Simulation summary

- Nb2NiRh (space group I4/mmm): r²SCAN energy above the hull (EAH) 60 meV/atom, crystal binding energy relative to isolated atoms 6.03 eV per atom, DOS at EF 0.79 per eV per atom, unrenormalised electronic heat capacity coefficient 7.48 mJ/(mol K²), mass per unit volume 9.71 g/cc
- α-VIr (space group Cmmm): PBEsol+DMFT Sommerfeld constant 4.780 mJ/(mol K²)
- delafossite AgAlO2 (space group R-3m), pressure: 3 GPa: r²SCAN lowest zone-center optical phonon frequency (negative if imaginary) 94.67 1/cm, linear CTE α_avg (300 K) 6.124 ppm/K, CTE perpendicular to c at 300 K 7.738 ppm/K, Grüneisen γ(300 K) 1.237, CP(T = 300 K) 72.40 J/(mol K), 298.15 K entropy 68.08 J/(mol K)
- In1 Pt1 Rh1 Zr1 (space group I-4m2): r²SCAN energy above the hull (EAH) 38 meV/atom, crystal binding energy relative to isolated atoms 5.67 eV per atom, DOS at EF 0.17 per eV per atom, unrenormalised electronic heat capacity coefficient 1.64 mJ/(mol K²), mass per unit volume 12.11 g/cc, formation energy with SOC -0.861 eV per atom
- C1 Zr2 (space group P-3m1): r²SCAN energy above the hull (EAH) 45 meV/atom, crystal binding energy relative to isolated atoms 7.03 eV per atom, DOS at EF 0.50 per eV per atom, unrenormalised electronic heat capacity coefficient 3.51 mJ/(mol K²), mass per unit volume 6.18 g/cc
- Ga1 Ni1 Sc1 (space group Imma): PBEsol+DMFT Sommerfeld constant 4.599 mJ/(mol K²)
- Ca1 P1 Rh1 (space group P42/mmc): PBEsol+DMFT Sommerfeld constant 4.659 mJ/(mol K²)
- Cu3 Ru6 Sb8 (space group P-3m1): r²SCAN energy above the hull (EAH) 31 meV/atom, crystal binding energy relative to isolated atoms 4.28 eV per atom, DOS at EF 0.47 per eV per atom, unrenormalised electronic heat capacity coefficient 18.9 mJ/(mol K²), mass per unit volume 9.26 g/cc, formation energy with SOC -0.166 eV per atom
- Ga8 Zn3 (space group Pm-3m): r²SCAN energy above the hull (EAH) 58 meV/atom, crystal binding energy relative to isolated atoms 2.41 eV per atom, DOS at EF 0.30 per eV per atom, unrenormalised electronic heat capacity coefficient 7.7 mJ/(mol K²), mass per unit volume 6.30 g/cc
- Au6 Pd2 V1 (space group C2/m): r²SCAN energy above the hull (EAH) 4 meV/atom, crystal binding energy relative to isolated atoms 3.84 eV per atom, DOS at EF 0.38 per eV per atom, unrenormalised electronic heat capacity coefficient 8.10 mJ/(mol K²), mass per unit volume 16.02 g/cc, formation energy with SOC -0.135 eV per atom
- AuAlS2 (space group R-3m): a learned potential, harmonic, on a structure that the potential relaxed and DFT didn't ω_upper/ω_lower of the lowest phonon gap (MLIP, 1 if none) 1, zero-point vibrational energy (ZPVE) from a machine-learning interatomic potential 46.7 meV/atom, vibrational entropy at 298 K by a learned potential 116.4 J/(mol K)
- Ni6 Sb1 Sn1 (space group P-6m2): PBEsol+DMFT Sommerfeld constant 16.808 mJ/(mol K²)
- Ta5Mn6Al (space group Immm): r²SCAN energy above the hull (EAH) 55 meV/atom, crystal binding energy relative to isolated atoms 5.35 eV per atom, DOS at EF 0.60 per eV per atom, unrenormalised electronic heat capacity coefficient 16.9 mJ/(mol K²), mass per unit volume 12.59 g/cc, formation energy with SOC -0.128 eV per atom
- Pu1 Te2 Y1 (space group R-3m): r2SCAN+rVV10 energy above the hull (EAH) 0.0 meV/atom, crystal binding energy relative to isolated atoms 4.80 eV per atom, DOS at EF 0.64 per eV per atom, unrenormalised electronic heat capacity coefficient 6.00 mJ/(mol K²), mass per unit volume 8.12 g/cc, formation energy with SOC -1.477 eV per atom
- shandite Rh3Tl2S2: r²SCAN energy above the hull (EAH) 0.0 meV/atom, crystal binding energy relative to isolated atoms 4.18 eV per atom, DOS at EF 0.58 per eV per atom, unrenormalised electronic heat capacity coefficient 9.52 mJ/(mol K²), mass per unit volume 9.87 g/cc, formation energy with SOC -0.403 eV per atom
- Ag5 Au2 Zn12 (space group C2/m): r²SCAN energy above the hull (EAH) 50 meV/atom, crystal binding energy relative to isolated atoms 2.10 eV per atom, DOS at EF 0.23 per eV per atom, unrenormalised electronic heat capacity coefficient 10.3 mJ/(mol K²), mass per unit volume 9.56 g/cc, formation energy with SOC -0.061 eV per atom